DFT results

S3 Te2 (space group #154) / r²SCAN+rVV10 / net magnetic moment: 0.00 μB per formula unit
UO2At (space group Cmcm) / r²SCAN+rVV10 / net magnetic moment: 0.00 μB per formula unit
Fe5 Mn4 (space group #11) / r²SCAN / net magnetic moment: 0.00 μB per formula unit
Al1 Co4 Mn3 (space group #69) / GGA-PBEsol (remark: another spin order may be lower) / net magnetic moment: 12.01 μB per formula unit
Co1 Ga2 Ti6 (space group #189) / GGA-PBE / net magnetic moment: 0.00 μB per formula unit
Be1 F7 Mg1 Sc1 (space group #146) / HSE / net magnetic moment: 0.00 μB per formula unit
YCrO4 (space group I41/a) / PW91 (remark: other calculations of this phase find no net moment) / net magnetic moment: 1.00 μB per formula unit
Co6 Ga4 Mn1 V1 (space group #12) / PBEsol+SOC (remark: another spin order may be lower) / net magnetic moment: 6.20 μB per formula unit
MgAlCrO₄ spinel (space group #74) / r²SCAN / net magnetic moment: 0.00 μB per formula unit
Al1 Co2 Ge1 (space group #123) / HSE / net magnetic moment: 1.61 μB per formula unit
Fe2 O9 Pt1 Sr3 (space group #164) / r²SCAN+U / net magnetic moment: 9.81 μB per formula unit
Ga1 Hf2 (space group #140) / r²SCAN / net magnetic moment: 0.00 μB per formula unit
Al1 Bi2 O6 Ru1 (space group #225) / GGA-PBEsol (remark: doubtful; another spin order may be lower) / net magnetic moment: 0.57 μB per formula unit
Fe3 Ni3 Sn2 (space group #187) / GGA-PBE (remark: another spin order may be lower) / net magnetic moment: 7.31 μB per formula unit
Au3 Fe1 (space group #139) / GGA-PBEsol (remark: another spin order may be lower) / net magnetic moment: 3.12 μB per formula unit
Ag1 Cu1 Hg1 Sn1 Te4 (space group #82) / r²SCAN+rVV10 / net magnetic moment: 0.00 μB per formula unit